{"compound": "Sc2MnAl3", "space_group": "R-3m", "method": "r²SCAN", "closest Mn–Al contact distance [Å]": 2.64, "closest Sc–Al contact distance [Å]": 3.06}
{"compound": "monoclinic Ca8RhZn2", "space_group": "C2/m, #12", "method": "r²SCAN", "closest Ca–Rh contact distance [Å]": 2.90, "closest Ca–Zn contact distance [Å]": 3.06}